Simulation summary

## high-temperature hexagonal BaAl2O4, shear strain of +3.6% between the [1-100] and [0001] directions
r²SCAN results
lowest zone-center optical phonon frequency (negative if imaginary): 51.65 1/cm
average ε_∞: 2.853
isotropically averaged refractive index n(λ → ∞): 1.689
measured: unstrained BaAl2O4 (P63): refractive index = 1.683 (at 589 nm)

## tetragonal SrCaCoMoO6 (I-4, no. 82)
HSE06 results
largest on-site spin moment: 2.698 μB

## MgMoF5 (C2/c)
r2SCAN+U results
distance to the convex hull: 69 meV/atom
density ρ: 3.79 g/cc

## orthorhombic Sb2Se3 (Fdd2, no. 43)
GW (G0W0 from HSE06) results
calculated minimum direct energy gap: 0.62 eV
QP weight at the VBM: 0.76
QP weight at the CBM: 0.77
calculated SOC-corrected band gap: 0.49 eV
calculated E_g^dir (with SOC): 0.49 eV
measured: Sb2Se3 (Pnma): smallest direct gap = 1.22 eV; Sb2Se3 (orthorhombic, Pnma): band gap = 1.2 eV